DFT results

FeZn2 (Cmcm) by r2SCAN, harmonic => lowest Γ-point optical phonon frequency (r2SCAN, negative if imaginary) 56 cm⁻¹, highest Γ-point phonon frequency without LO-TO splitting (r2SCAN) 265 cm⁻¹, r2SCAN frequency of the softest cell-doubling mode (imaginary shown as negative) -35 cm⁻¹, wavenumber of the largest imaginary mode at the r²SCAN level (written as negative, 0 if absent) -35 cm⁻¹, ω_max (r2SCAN) 272 cm⁻¹